Simulation summary

Calculations on Na3AlRu2Si2O12 in I41/acd with DFT (r2SCAN) yield a magnetic moment per formula unit of 0.00 μB.
Calculations on GeAsS3F in C2/m with HSE06+D3 yield a magnetic moment per formula unit of 0.00 μB.
With DFT (r2SCAN), we obtain for Ni8 O1 Se15 in Cm a magnetic moment per formula unit of 1.09 μB.
With DFT (r2SCAN), we obtain for Ta8Nb3Ge3C6As3 in C2/m a magnetic moment per formula unit of 0.00 μB.
Calculations on Au3 O6 Sc2 Y1 in P6₃/mcm with hybrid DFT (HSE06) yield a magnetic moment per formula unit of 0.00 μB.
With DFT (r2SCAN), we obtain for Eu1 Pa1 S4 in I4₁/amd a magnetic moment per formula unit of 0.00 μB.
Calculations on Sb1 Se2 in C2/m with hybrid DFT (HSE06) yield a magnetic moment per formula unit of 0.00 μB.
With DFT (r2SCAN), we obtain for Cu1 Er2 S1 in Cmcm (remark: 4f moments left out) a magnetic moment per formula unit of 0.00 μB.
Calculations on MnCoNi2Te8 in C2/m with BEEF-vdW (remark: not the ground state) yield a magnetic moment per formula unit of 2.72 μB.
Calculations on Al1 Cr4 S8 Si1 in P2₁ with r²SCAN+U yield a magnetic moment per formula unit of 15.00 μB.
Calculations on orthorhombic strontium hafnium oxide in Pnma with DFT (r2SCAN) yield a magnetic moment per formula unit of 0.00 μB.
With DFT (r2SCAN), we obtain for Dy1 Ga3 in R-3m (remark: 4f moments left out) a magnetic moment per formula unit of 0.00 μB.
With r²SCAN+rVV10, we obtain for Be1 Cd8 Te9 in C222 a magnetic moment per formula unit of 0.00 μB.
With DFT-PBEsol, we obtain for Mn1 Ni2 O6 Ti1 in R3 a magnetic moment per formula unit of 1.0 μB.
Calculations on Cd1 Mg1 Mn4 S2 Se4 in P1 with hybrid DFT (HSE06) (remark: not the ground state) yield a magnetic moment per formula unit of 20.00 μB.
Calculations on LaZnSn in P63mc with DFT (r2SCAN) yield a magnetic moment per formula unit of 0.00 μB.
With DFT (r2SCAN), we obtain for HoNiO3 in Pnma (remark: 4f moments left out) a magnetic moment per formula unit of 1.0 μB.
With r²SCAN+D3, we obtain for Ti2ZnH2 in I4/mmm a magnetic moment per formula unit of 0.33 μB.
With WC, we obtain for Fe4 Re1 Ti1 in F-43m (remark: another spin order may be lower) a magnetic moment per formula unit of 6.35 μB.
Calculations on I1 Ir1 Te1 in P3m1 with r²SCAN+rVV10 yield a magnetic moment per formula unit of 0.00 μB.
With DFT (r2SCAN), we obtain for Cu1 Ni2 Sc6 in Immm a magnetic moment per formula unit of 0.00 μB.
Calculations on Cr1 N3 Ti1 Zr1 in P3m1 with AM05 yield a magnetic moment per formula unit of 0.00 μB.
Calculations on L21 ScNi₂Sn with DFT-PBE yield a magnetic moment per formula unit of 0.00 μB.
Calculations on CoGaGeO5 in Pnma with r²SCAN+U yield a magnetic moment per formula unit of 0.00 μB.